DFT results

compound & method & Ec(MgS) - Ec(Zn0.25Cd0.375Mg0.375S) [eV] & Ev(Zn0.25Cd0.375Mg0.375S) - Ev(MgS) [eV] & calculated band gap of Zn0.25Cd0.375Mg0.375S [eV] & calculated band gap of MgS [eV] \\
\hline
Zn0.25Cd0.375Mg0.375S/MgS on GaAs(001) & HSE06 + SOC & 0.774 & 0.660 & 3.100 & 4.534 \\